Simulation summary

* BeCd4Se5 [R3m]: PET-MAD-S 1.6 (machine-learned potential) unit-cell volume (hexagonal axes) 793.5 Å³, number of formula units Z 3, volume per atom 26.45 Å³
* Tl₂WCl₆ [P4/mnc]: r2SCAN+U+rVV10 unit-cell volume (Z = 2) 472.0 Å³
* Zr₅C₄ [P-1]: r²SCAN unit-cell volume (18 atoms) 263.0 Å³
* Li2ZrI6 [R-3]: r2SCAN+rVV10+SOC unit-cell volume (hexagonal axes) 917.7 Å³, number of atoms in the cell 27